First-principles data

Compound & Symmetry & Method & Bulk modulus [GPa] \\
\hline
CrV2Ti & Immm & r²SCAN & 105 \\
Hf4CaSe8 & R-3m & r²SCAN & 41 \\